First-principles data

| Formula | Method | Elastic stiffness C44 [GPa] | Elastic stiffness C55 [GPa] | Elastic stiffness C66 [GPa] | Elastic stiffness C15 [GPa] | Elastic stiffness C25 [GPa] | Elastic stiffness C35 [GPa] |
|---|---|---|---|---|---|---|---|
| Ga$_{2}$SrSi$_{2}$O$_{8}$ feldspar | r2SCAN | 14.9 | 40.2 | 16.2 | 10.0 | -16.2 | -2.3 |